DFT results

r2SCAN gives a (0001)-oriented Sc₄RuCu₂Ga surface in R3̄m (top layer a half layer of Ga, then Sc) a work function of 3.83 eV. HSE06 predicts that a (001)-oriented MgPd₂As surface in Pnma (d_slab = 5.6 Å) has a work function of 4.55 eV. r2SCAN gives a (110)-oriented Nb₆InSb surface in Pm3̄ (top layer InSb, then 2 Nb) a work function of 4.42 eV. r2SCAN predicts that a (0001)-oriented Nb₂CSe₂ surface in P3̄m1 has a work function of 5.27 eV. r2SCAN predicts that a (111)-oriented Nd₂Rh₂Pd₄B surface in P4/mmm has a work function of 3.63 eV. r2SCAN predicts that a (001)-oriented GdCu₂Sn₂ surface in P4/nmm (top layer Gd, then Sn) has a work function of 3.05 eV. r2SCAN predicts that a (101̄1)-oriented TiCrC₂ surface in P6₃/mmc has a work function of 4.59 eV. HSE12s predicts that an atomically thin sheet of Mn₂SSe₂ (parallel-stacked bilayer, Se on top of Se) has a work function of 6.08 eV. r2SCAN predicts that the (10-10) surface of Fe2Ga3 in P-3m1 (ending in Ga over FeGa) has a work function of 4.46 eV. PBEsol gives the (110) surface of Rb2TcBr2I4 in C2/m (12.3 Å film) a work function of 5.16 eV. r2SCAN gives a (001)-oriented SrCaCuGeSi₂ surface in Fmmm (top layer Ge, then Cu) a work function of 4.95 eV. r2SCAN gives a (011̄2)-oriented LaMg₂Ni₉ surface in R3̄m (top layer 3 Ni, then Mg) a work function of 4.32 eV. r2SCAN+rVV10 predicts that a (061)-oriented La₂Ni₂Ag surface in Cmmm (treated as non-magnetic) has a work function of 2.89 eV. r2SCAN gives a (001)-oriented C38-type manganese aluminum germanide surface a work function of 4.65 eV. r2SCAN gives a (121)-oriented YFe₅B₂ surface in Immm a work function of 4.05 eV. HISS predicts that a (112̄0)-oriented Ti₂GaN surface in R3m (d_slab = 8.9 Å) has a work function of 3.23 eV. r2SCAN+SOC predicts that a (100)-oriented Pt₅Cu₄ surface in I4/mmm (d_slab = 12.1 Å) has a work function of 4.90 eV. r2SCAN predicts that a (001)-oriented RuIn₃ surface in P4₂/mnm (top layer a half layer of In, then In) has a work function of 4.03 eV. In the lab, Zr5Al3 (phase not stated) shows a work function of 3 eV (1550 K, approximate). r2SCAN gives a (112)-oriented Zr₅Al₃ surface in I4/mcm a work function of 3.85 eV. r2SCAN predicts that the (110) surface of Zr4V3CrAs4 in P21/m has a work function of 3.71 eV. r2SCAN+rVV10 predicts that a (101)-oriented copper germanium telluride surface in Imm2 (top layer 2 Cu, then Ge) has a work function of 4.61 eV. r2SCAN gives a (310)-oriented Sc₂FeRh surface in Fm3̄m a work function of 3.26 eV. r2SCAN gives a (131)-oriented Cu₃Zn₂Al surface in Cmmm a work function of 4.78 eV. r2SCAN predicts that the (10-11) surface of Rh3Bi2 in R-3m has a work function of 4.10 eV. r2SCAN predicts that a (311)-oriented Sr₂NiO₄ surface in Fd3̄m (top layer O, then Sr) has a work function of 3.04 eV. r2SCAN predicts that a (111)-oriented L21 Ru₂FeSi surface (top layer Ru, then Fe) has a work function of 4.00 eV. PBEsol predicts that the (001) surface of La2SnSb2Se3 in P4/nmm has a work function of 4.51 eV. r2SCAN predicts that the (10-10) surface of YbAuIn in P-62m (ending in YbAuIn over In) has a work function of 3.64 eV. HSE06 predicts that a slab model of the (100) surface of iron digermanide (about 9 Å thick, with silicon in place of the outermost germanium) (remark: doubtful) has a work function of 4.84 eV. r2SCAN predicts that a (011̄8)-oriented LiSc₃Rh₄ surface in R3̄m has a work function of 3.92 eV. r2SCAN gives the (001) surface of Er4Mg3Si2 in P2/m a work function of 3.50 eV. r2SCAN gives a (010)-oriented Sc₄ZrN₅ surface in Immm a work function of 2.37 eV.